First-principles data

crystal & symmetry & method & remark & result \\
\hline
Sr2CaAg & Cmcm & r²SCAN & - & average QTAIM charge of Sr 1.02 e; average QTAIM charge of Ca 0.35 e; average QTAIM charge of Ag -2.39 e \\
ordered Cd0.5Zn0.5O & P-4m2 & r²SCAN & - & root mean square atomic displacement (Cd, ∥ c, 298 K) 0.109 Å; u_rms of Cd perpendicular to c at 298 K 0.113 Å; root mean square atomic displacement (Zn, ∥ c, 298 K) 0.106 Å; u_rms of Zn perpendicular to c at 298 K 0.103 Å; root mean square atomic displacement (O, ∥ c, 298 K) 0.107 Å; u_rms of O perpendicular to c at 298 K 0.104 Å \\
NaMn(CO3)(PO4) & P21 & HSE & - & calculated Eg (direct) 3.56 eV \\
Pb2ZrTiO6 & I4mm & r²SCAN & - & max. electronic part of the linear EO coefficient r 1.54 pm/V \\
Hf2ZrSnSe8 & P3m1 & PET-OMat-S+D3(BJ) (machine-learned potential) & - & lowest ω_opt(Γ) (< 0 if imaginary) 18.28 1/cm \\
Sc6Co2NiPt3 & I4mm & GGA-PBEsol & - & volume per atom 16.1 Å3/atom \\
KBe2AlF8 & R-3m & r²SCAN & - & mh* (ab plane) 28 mₑ; hole eff. mass (c direction) 9.9 mₑ \\
P63/mmc Tl(0001) on P63/mmc WS2(0001) & - & r2SCAN+rVV10 with HSE06 band edges & this method failed a lab check: a barrier's change between two metals on one substrate & Schottky barrier to the conduction band 0.356 eV; Schottky barrier to the valence band 1.15 eV \\